Calculated properties

With r2SCAN meta-GGA, we obtain for Sc2PtAs in P2_1/m, #11 a total spin moment per formula unit of 0.00 μB.